DFT results

r2SCAN+rVV10 gives monoclinic Zn3CoTe5 (space group P2_1/c) a density of 6.16 g/cm³, a signed distance to the hull of all other phases (positive above) of 68 meV/atom, a cohesive energy of the solid of 2.86 eV per atom and a DOS at the Fermi level of 0.17 per eV per atom. r2SCAN+rVV10 predicts that amorphous 83SiO2-17K2O (mol%) (remark: a learned potential made the glass) has a density of 2.24 g/cm³. r2SCAN predicts that ZrMoN2 (space group P63/mmc) has a density of 8.19 g/cm³, a signed distance to the hull of all other phases (positive above) of 343 meV/atom, a cohesive energy of the solid of 6.16 eV per atom and a DOS at the Fermi level of 0.26 per eV per atom. r2SCAN gives triclinic Ba3YWAs5 (space group P-1) a density of 5.45 g/cm³, a signed distance to the hull of all other phases (positive above) of 96 meV/atom and a cohesive energy of the solid of 4.36 eV per atom. r2SCAN predicts that Hf2Nb2C3 (space group C2/m) has a density of 10.22 g/cm³, a signed distance to the hull of all other phases (positive above) of 19 meV/atom, a cohesive energy of the solid of 7.79 eV per atom and a DOS at the Fermi level of 0.30 per eV per atom. r2SCAN gives triclinic WMoO6 (space group P-1) (spin-paired calculation) a density of 5.84 g/cm³ and a cohesive energy of the solid of 6.02 eV per atom. r2SCAN predicts that tetragonal LaW2SiGeC (space group P4mm) has a density of 10.28 g/cm³, a mean nearest-neighbour distance of 2.342 Å, an a of 4.235 Å, a cell length c of 5.577 Å and an average of the 2 shortest interatomic distances from the W site of 2.121 Å. r2SCAN predicts that orthorhombic KNaTiGeO5 (space group Cmme) has a density of 3.48 g/cm³, a signed distance to the hull of all other phases (positive above) of 52 meV/atom and a cohesive energy of the solid of 5.12 eV per atom. r2SCAN predicts that hexagonal LaIr3Ge2 (space group P6/mmm) has a density of 13.45 g/cm³, a signed distance to the hull of all other phases (positive above) of 8 meV/atom, a cohesive energy of the solid of 6.22 eV per atom and a DOS at the Fermi level of 0.22 per eV per atom. r2SCAN+rVV10 predicts that a-Ge8Se92 (remark: a learned potential made the glass) has a density of 4.194 g/cm³, a modulus of elasticity of 11.900 GPa, an average coordination number Z of 2.160, an average bond length of 2.365 Å and a formation energy E_f of 0.018 eV per atom. r2SCAN predicts that cubic ScOs3C (space group Pm-3m) has a density of 15.34 g/cm³, a signed distance to the hull of all other phases (positive above) of 239 meV/atom, a cohesive energy of the solid of 7.25 eV per atom and a DOS at the Fermi level of 0.43 per eV per atom. r2SCAN predicts that monoclinic ReIr3Pt2 (space group P2/m) has a density of 21.86 g/cm³, a signed distance to the hull of all other phases (positive above) of 62 meV/atom, a cohesive energy of the solid of 6.78 eV per atom and a DOS at the Fermi level of 0.92 per eV per atom. r2SCAN predicts that monoclinic ZnInGaAsPS (space group Cm) has a density of 4.74 g/cm³, a signed distance to the hull of all other phases (positive above) of 79 meV/atom and a cohesive energy of the solid of 3.21 eV per atom. r2SCAN+rVV10 predicts that amorphous 52.5SiO2-35.8HfO2-11.7Y2O3 (mol%) (remark: a learned potential made the glass) has a density of 5.19 g/cm³. r2SCAN gives Ba2AgO2I (space group R-3m) a density of 5.204 g/cm³, a mean nearest-neighbour distance of 2.480 Å, an a of 4.320 Å, a cell length c of 32.07 Å and an average of the 2 shortest interatomic distances from the Ag site of 2.024 Å. r2SCAN gives tetragonal TiZnAl6 (space group P4/mmm) a density of 3.64 g/cm³, a signed distance to the hull of all other phases (positive above) of 70 meV/atom, a cohesive energy of the solid of 3.61 eV per atom and a DOS at the Fermi level of 0.48 per eV per atom.